Computed values

Cu5Sc (F-43m, #216) was studied in PBEsol, where its ΔHf equals -0.18 eV atom⁻¹.
PbCuNiF6 (P-31c) was studied in r2SCAN+U, where its ΔHf equals -2.21 eV atom⁻¹.
LaCr2CmO6 (Pmc21, #26) was studied in r2SCAN+U, where its ΔHf equals -3.13 eV atom⁻¹.
Within r2SCAN, Be3Mg2S4Se (Imm2, #44) is found to have a ΔHf of -1.27 eV atom⁻¹.
Within r2SCAN, Sc6P5S (C2/m, #12) is found to have a ΔHf of -1.81 eV atom⁻¹.
A random alloy of Y0.75Ca0.25PtGe2 (Immm) was studied in r2SCAN, where its ΔHf equals -0.90 eV atom⁻¹.
Within r2SCAN, Cr4InNiSe8 (F-43m, #216) is found to have a ΔHf of -0.75 eV atom⁻¹.
CmSI (R-3m, #166) was studied in r2SCAN+rVV10, where its ΔHf equals -1.96 eV atom⁻¹.
Within LDA, Be4TeO7 (F-43m, #216) is found to have a ΔHf of -2.51 eV atom⁻¹.
Ba2AuIn4Ga3 (P-4m2) was studied in r2SCAN, where its ΔHf equals -0.52 eV atom⁻¹.
RbCsMgBr2Cl2 (I4mm) was studied in PET-OMat-S (machine-learned potential), where its ΔHf equals -1.97 eV atom⁻¹.
AcAlIO6 (P312) was studied in r2SCAN, where its ΔHf equals -2.09 eV atom⁻¹.
Ni4LaB (P6/mmm, #191) was studied in r2SCAN, where its ΔHf equals -0.38 eV atom⁻¹.
RuCoSrP2 (I-4m2, #119) was studied in r2SCAN, where its ΔHf equals -0.93 eV atom⁻¹.
Within r2SCAN, brownmillerite-type GaMnCa2O5 (Ima2, #46) is found to have a ΔHf of -2.66 eV atom⁻¹.
Within r2SCAN, Ti4NpS8 (R-3m, #166) is found to have a ΔHf of -1.71 eV atom⁻¹.
Within r2SCAN, wurtz-stannite MgCu2SiS4 is found to have a ΔHf of -0.85 eV atom⁻¹.
Within r2SCAN, Ga6Er (P4/nbm, #125) is found to have a ΔHf of -0.33 eV atom⁻¹.
Within r2SCAN+rVV10, Tl4TeBr2 (I-42d, #122) is found to have a ΔHf of -0.67 eV atom⁻¹.
Within PBEsol, NiCoRuV (Pmmm, #47) is found to have a ΔHf of -0.19 eV atom⁻¹.
Within PET-OMat-S (machine-learned potential), Ge5STe4 (R3m) is found to have a ΔHf of -0.03 eV atom⁻¹.
Within r2SCAN+rVV10, HfAu2Br6 (C2/c, #15) is found to have a ΔHf of -0.88 eV atom⁻¹.
Within r2SCAN, Sr2Au3Zn4Ga (P-4m2) is found to have a ΔHf of -0.51 eV atom⁻¹.
Within MS2, Sc4YN5 (I4/m, #87) (remark: doubtful: it includes the strain energy of another functional's geometry) is found to have a ΔHf of -1.98 eV atom⁻¹.